Simulation summary

PBEsol+DMFT run on Cu2RhI6 (space group R-3) finished: γ = 37.611 mJ/(mol K²)
PBEsol+DMFT run on PtFe3Si4 (space group #146) finished: γ = 38.936 mJ/(mol K²)
r²SCAN+rVV10 run on ordered InAs0.25P0.75 (space group #215) finished: isochoric molar heat capacity at 50 K = 15.6 J/(mol K), isochoric molar heat capacity at 100 K = 28.4 J/(mol K), isochoric molar heat capacity at 200 K = 41.4 J/(mol K), isochoric molar heat capacity at 298 K = 45.6 J/(mol K), isochoric molar heat capacity at 600 K = 48.8 J/(mol K), isochoric molar heat capacity at 1000 K = 49.4 J/(mol K)
r²SCAN run on PbAlO4B (space group #62) finished: S_vib(50 K) = 10.5 J/(mol K), S_vib(100 K) = 31.5 J/(mol K), S_vib(200 K) = 75.6 J/(mol K), S_vib(298 K) = 115.5 J/(mol K), S_vib(600 K) = 208.6 J/(mol K), S_vib(1000 K) = 289.8 J/(mol K)
r²SCAN+rVV10 run on magnesium chloride diammoniate (Mg(NH3)2Cl2) (space group #74) finished: S_vib(50 K) = 15 J/(mol K), S_vib(100 K) = 56 J/(mol K), S_vib(200 K) = 131 J/(mol K), S_vib(298 K) = 187 J/(mol K), S_vib(600 K) = 305 J/(mol K), S_vib(1000 K) = 407 J/(mol K)
r²SCAN+rVV10 run on Y6C2N (space group C2/m) finished: energy above the convex hull = 21 meV per atom, E_coh = 5.86 eV per atom, DOS at the Fermi level = 0.54 per eV per atom, bare Sommerfeld coefficient = 11.43 mJ/(mol K²), mass density = 4.76 g/cc
r²SCAN+rVV10 run on V2MoSe2S4 (space group P3m1) finished: energy above the convex hull = 56 meV per atom, E_coh = 4.67 eV per atom, DOS at the Fermi level = 0.19 per eV per atom, bare Sommerfeld coefficient = 3.96 mJ/(mol K²), mass density = 4.64 g/cc
r²SCAN run on K2AuPO4 (space group P21/m) finished: S_vib(50 K) = 29.6 J/(mol K), S_vib(100 K) = 79.2 J/(mol K), S_vib(200 K) = 155.2 J/(mol K), S_vib(298 K) = 211.2 J/(mol K), S_vib(600 K) = 328.0 J/(mol K), S_vib(1000 K) = 424.0 J/(mol K)